Computed values

γ-indium monoselenide (space group R3m)
functional: RPBE
remark: it relaxed far from the starting structure
unit cell volume (hexagonal axes, Z = 6): 468.4 Å³

Sc₂InGaSe₆ (space group P-6m2)
functional: DFT (PBEsol)
volume of the conventional unit cell (10 atoms): 252.2 Å³

cobalt niobate (CoNb₂O₆) (space group P4₂/mnm)
functional: r2SCAN meta-GGA
unit-cell volume (18 atoms): 205.0 Å³
volume per atom: 11.39 Å³

barium nickel fluoride (BaNiF₄) (space group Cmc2₁)
functional: PET-OMat-S (machine-learned potential)
unit-cell volume: 367.8 Å³
number of atoms in the cell: 24

HoCo4B4 (space group P42/nmc)
functional: DFT (PBE)
unit-cell volume: 173.7 Å³
number of atoms in the cell: 18
volume per atom: 9.650 Å³

WTaAl₁₀ (space group P312)
functional: WC
unit-cell volume (Z = 1): 186.9 Å³
volume per atom: 15.57 Å³

Sn₅S₃Se₂ (space group Imm2)
functional: DFT (PBE)
cell volume: 528.2 Å³
number of formula units Z: 2

LiSr₃OsO₆ (space group R-3c)
functional: r2SCAN+rVV10
cell volume V (hexagonal axes, 66 atoms): 891.0 Å³

Al₂InGa₂P₅ (space group Imm2)
functional: GFN1-xTB (tight binding)
volume of the unit cell: 452.0 Å³
number of atoms in the cell: 20

B20 PtAl (space group P2₁3)
functional: LAK
unit cell volume: 118.0 Å³
number of formula units Z: 4
volume per atom: 14.75 Å³

InGaSeTe (space group R3m)
functional: HSE06+D3(BJ)
unit cell volume (hexagonal axes): 681.4 Å³
number of atoms in the cell: 24

Na2TiCrSe4 (space group P2/m)
functional: r2SCAN meta-GGA
conventional cell volume (8 atoms): 168.9 Å³

Zr₄CoP (space group P4/mcc)
functional: DFT (PBE)
unit-cell volume (Z = 2): 222.8 Å³

Mg₆ZnAl (space group Cmmm)
functional: OFR2
volume of the conventional unit cell (16 atoms): 315.8 Å³

C₈H₇NS (space group P2₁)
functional: r2SCAN+rVV10
unit cell volume: 356.7 Å³
number of atoms in the cell: 34

WMoTe₄ (space group Cm)
functional: MACE-MPA-0+D3(BJ) (machine-learned potential)
cell volume V (12 atoms): 298.6 Å³

TaTi₄Nb₄ (space group Fmm2)
functional: PET-MAD-S 1.6 (machine-learned potential)
cell volume (36 atoms): 638.1 Å³
volume per atom: 17.72 Å³

LiBeAs (space group P-6m2)
functional: r2SCAN+D3(BJ)
unit cell volume (Z = 1): 41.82 Å³
volume per atom: 13.94 Å³

CdZn5S4Te2 (space group P3m1)
functional: r2SCAN meta-GGA
unit-cell volume: 279.3 Å³
number of formula units Z: 1

BaTiP₂S₈ (space group P-3)
functional: HSE06 hybrid DFT
conventional cell volume (12 atoms): 267.3 Å³

ReFeNi₂ (space group Pmma)
functional: r2SCAN meta-GGA
volume of the conventional unit cell (64 atoms): 755.2 Å³
volume per atom: 11.80 Å³

Zr₃HfCr₂N₆ (space group P-62m)
functional: MACE-MPA-0 (machine-learned potential)
volume of the conventional unit cell: 132.0 Å³
number of atoms in the cell: 12

AlB₃N₂P₂ (space group Imm2)
functional: PET-OMat-S+D3(BJ) (machine-learned potential)
unit-cell volume: 220.8 Å³
number of atoms in the cell: 16
volume per atom: 13.80 Å³

Y₅Sn₃ (space group P6₃/mcm)
functional: r2SCAN meta-GGA
cell volume V (16 atoms): 458.2 Å³